{"compound": "molybdenite (MoS2)", "space_group": "P63/mmc", "method": "r²SCAN + spin-orbit coupling", "remark": "The undoped crystal's own electrons and holes change the coefficient by 10 μV/K or more up to 10¹⁸ per cm³ at 900 K, and the second set's often at heavier doping and lower temperature too. Those values hang on the gap, and on giving electrons and holes the same relaxation time. r2SCAN usually makes a gap too narrow. HSE06 gives these bands a gap of 1.46 eV", "S_a (undoped, 600 K) [uV/K]": -124, "S_a (undoped, 900 K) [uV/K]": -72}
{"compound": "parkerite-type Pd3Bi2Se2", "method": "HSE06 + spin-orbit coupling", "S (undoped, third-best conducting axis, 300 K) [uV/K]": -2, "S (undoped, third-best conducting axis, 600 K) [uV/K]": -2, "S (undoped, third-best conducting axis, 900 K) [uV/K]": -1}
{"compound": "Rb2SiAs2", "space_group": "Ibam", "method": "HSE06 + spin-orbit coupling", "intrinsic Seebeck coefficient at 900 K [uV/K]": -168}
{"compound": "half-Heusler ScNiBi", "space_group": "F-43m", "method": "HSE06 + spin-orbit coupling", "intrinsic Seebeck coefficient at room temperature [uV/K]": 33, "intrinsic Seebeck coefficient at 600 K [uV/K]": -3, "intrinsic Seebeck coefficient at 900 K [uV/K]": -14}
{"compound": "Ba4AsPO", "space_group": "Cmcm", "method": "r²SCAN + spin-orbit coupling", "remark": "The undoped crystal's own electrons and holes change the coefficient by 10 μV/K or more up to 10¹⁸ per cm³ at 900 K, and the second set's often at heavier doping and lower temperature too. Those values hang on the gap, and on giving electrons and holes the same relaxation time. r2SCAN usually makes a gap too narrow. HSE06 gives these bands a gap of 1.19 eV", "intrinsic Seebeck coefficient at 600 K [uV/K]": -354, "intrinsic Seebeck coefficient at 900 K [uV/K]": -305}
{"compound": "AgGaTe2", "space_group": "I-42d", "method": "HSE06 + spin-orbit coupling", "S_a (undoped, 600 K) [uV/K]": -553, "S_a (undoped, 900 K) [uV/K]": -345, "undoped thermopower at 600 K with ∇T along c [uV/K]": -503, "undoped thermopower at 900 K with ∇T along c [uV/K]": -339}
{"compound": "Ta2FePtSn2", "space_group": "I-42d", "method": "r²SCAN + spin-orbit coupling", "remark": "The undoped crystal's own electrons and holes change the coefficient by 10 μV/K or more up to 10¹⁹ per cm³ at 900 K, and the second set's often at heavier doping and lower temperature too. Those values hang on the gap, and on giving electrons and holes the same relaxation time. HSE06 gives these bands a gap of 1.33 eV", "intrinsic Seebeck coefficient at 600 K [uV/K]": -424, "intrinsic Seebeck coefficient at 900 K [uV/K]": -222}
{"compound": "HoP5", "space_group": "P21/m", "method": "HSE06 hybrid DFT", "Seebeck coefficient α (undoped, direction of maximum σ, T = 300 K) [uV/K]": -353, "Seebeck coefficient α (undoped, direction of maximum σ, T = 600 K) [uV/K]": -240, "Seebeck coefficient α (undoped, direction of maximum σ, T = 900 K) [uV/K]": -206, "intrinsic Seebeck coefficient along the second most conductive axis at room temperature [uV/K]": -596, "intrinsic Seebeck coefficient along the second most conductive axis at 600 K [uV/K]": -396, "intrinsic Seebeck coefficient along the second most conductive axis at 900 K [uV/K]": -326}
{"compound": "TmCuPb", "space_group": "P63mc", "method": "r²SCAN + spin-orbit coupling", "remark": "The undoped crystal's own electrons and holes change the coefficient by 10 μV/K or more up to 10²⁰ per cm³ at 300 K, up to 10²¹ at 600 K and up to 10²¹ at 900 K, and the second set's often at heavier doping and lower temperature too. Those values, of which some even have their sign reversed, hang on the overlap, and on giving electrons and holes the same relaxation time. r2SCAN can close a real gap. In the DFT code and without spin-orbit coupling, HSE06 gives these bands no gap", "intrinsic Seebeck coefficient at room temperature [uV/K]": -14, "intrinsic Seebeck coefficient at 600 K [uV/K]": -26, "intrinsic Seebeck coefficient at 900 K [uV/K]": -33}
{"compound": "KPrTe2", "space_group": "R-3m", "method": "HSE06 hybrid DFT", "S_a (undoped, 900 K) [uV/K]": -110, "undoped thermopower at 900 K with ∇T along c [uV/K]": -703}
{"compound": "LaTeF", "space_group": "P63/mmc", "method": "r²SCAN + spin-orbit coupling", "remark": "The undoped crystal's own electrons and holes change the coefficient by 10 μV/K or more up to 10¹⁸ per cm³ at 900 K, and the second set's often at heavier doping and lower temperature too. Those values hang on the gap, and on giving electrons and holes the same relaxation time. r2SCAN usually makes a gap too narrow. HSE06 gives these bands a gap of 1.36 eV", "intrinsic Seebeck coefficient at 600 K [uV/K]": -216, "intrinsic Seebeck coefficient at 900 K [uV/K]": -162}
{"compound": "WSeS", "space_group": "P-3m1", "method": "HSE06 + spin-orbit coupling", "S_a (undoped, 600 K) [uV/K]": -220, "S_a (undoped, 900 K) [uV/K]": -179}
{"compound": "Ru2ZrSi", "space_group": "Fm-3m", "method": "HSE06 + spin-orbit coupling", "intrinsic Seebeck coefficient at 600 K [uV/K]": 430, "intrinsic Seebeck coefficient at 900 K [uV/K]": 297}
{"compound": "β-PbO2", "space_group": "P42/mnm", "method": "HSE06 + spin-orbit coupling", "intrinsic Seebeck coefficient at room temperature [uV/K]": -58, "intrinsic Seebeck coefficient at 600 K [uV/K]": -35, "intrinsic Seebeck coefficient at 900 K [uV/K]": -30}
{"compound": "beta-K2Te2", "method": "HSE06 + spin-orbit coupling", "intrinsic Seebeck coefficient at 600 K [uV/K]": -326}
{"compound": "La2ZnSnS5", "space_group": "Cmc21", "method": "HSE06 + spin-orbit coupling", "intrinsic Seebeck coefficient at 600 K [uV/K]": -80, "intrinsic Seebeck coefficient at 900 K [uV/K]": -115}
{"compound": "CuHgInTe3", "space_group": "Cm", "method": "HSE06 + spin-orbit coupling", "intrinsic Seebeck coefficient at room temperature [uV/K]": -439, "intrinsic Seebeck coefficient at 600 K [uV/K]": -223, "intrinsic Seebeck coefficient at 900 K [uV/K]": -152}